r2SCAN run on Sc2Mg7N (P-3m1), spin-orbit: if heavy finished: resistivity at 300 K of a square wire 8 nm wide in r2SCAN, with any correction for spin-orbit coupling = 21.5 μΩ cm, product of density and phonon-limited resistivity at 300 K = 30.7 μΩ cm g/cm³
r2SCAN run on Sr2Pd2Cd (Immm), spin-orbit: if heavy finished: resistivity at 300 K of a square wire 8 nm wide in r2SCAN, with any correction for spin-orbit coupling = 18.1 μΩ cm